Formula; Symmetry; Theory; Unit-cell volume [Å³]; Number of atoms in the cell; Volume per atom [Å³]
Pt6FeMn; No. 123; GGA-PBE; 120.3; 8; 15.04